We ran r2SCAN on HfTaN2 [P4/mmm] and found that its D_calc is 14.52 g/cm³, its formation energy with respect to competing phases is 221 meV atom⁻¹, its E_coh per atom is 7.39 eV atom⁻¹ and its DOS at E_F is 0.38 per eV per atom.

We ran r2SCAN+rVV10 on amorphous Ge21Se47S20Te12 (remark: a learned potential made the glass) and found that its material density is 4.03 g/cm³.

We ran r2SCAN on Fe₄Ni₁₅As [P4/mmm] and found that its D_calc is 8.94 g/cm³, its formation energy with respect to competing phases is 16 meV atom⁻¹, its E_coh per atom is 4.69 eV atom⁻¹ and its DOS at E_F is 0.63 per eV per atom.

We ran r2SCAN on TaGa₂Al [I4/mmm] and found that its D_calc is 9.33 g/cm³, its E_coh per atom is 4.53 eV atom⁻¹ and its DOS at E_F is 0.153 per eV per atom.

Experiment gives Ba3AlAs3 (Cmce) a density of 4.87 g/cm³ (orthorhombic, 200 K, from X-ray cell). We ran r2SCAN+rVV10 on Ba3AlAs3 [Cmce] and found that its D_calc is 4.86 g/cm³, its formation energy with respect to competing phases is -43 meV atom⁻¹ and its E_coh per atom is 4.09 eV atom⁻¹.

When Li₂MgSe₂ [R3m] is calculated with r2SCAN+rVV10, the D_calc is 3.03 g/cm³ and the E_coh per atom is 3.50 eV atom⁻¹.

We ran r2SCAN on Si₆C₄SnGe [Cm] and found that its D_calc is 3.797 g/cm³, its average nearest-neighbor distance ⟨d_NN⟩ is 1.960 Å, its unit cell dimension a is 18.67 Å, its unit-cell parameter b is 3.405 Å, its lattice constant c is 5.915 Å and its angle between the a and c axes of the conventional cell is 108.4 °.

We ran HSE06 on LiAgLu₂Te₄ [P2/m] and found that its D_calc is 7.223 g/cm³, its average nearest-neighbor distance ⟨d_NN⟩ is 3.029 Å, its mean nearest-neighbour (NN) distance of lithium for a coordination number of 6 is 3.027 Å and its mean nearest-neighbour (NN) distance of silver for a coordination number of 6 is 3.047 Å.

We ran HSE06+D3 on La₄Te₂I₃ [P3̄m1] and found that its D_calc is 6.40 g/cm³ and its formation energy with respect to competing phases is 60 meV atom⁻¹.

When Sr₃Pd₄Sb₄ [Immm] is calculated with r2SCAN+rVV10, the D_calc is 7.05 g/cm³.

We ran r2SCAN on Co-P glass (13 at.% P, balance Co) (remark: a learned potential made the glass) and found that its material density is 8.405 g/cm³, its mean coordination number (MCN) is 12.2, its mean bond length is 2.489 Å and its formation energy E_f is -0.0192 eV atom⁻¹.

When Ga₃PBi₂ [P3m1] is calculated with r2SCAN, the D_calc is 6.532 g/cm³, the average nearest-neighbor distance ⟨d_NN⟩ is 2.551 Å, the unit cell dimension a is 4.281 Å, the lattice constant c is 10.54 Å and the ⟨d_NN⟩ (Bi site, 4-fold coordination) is 2.694 Å.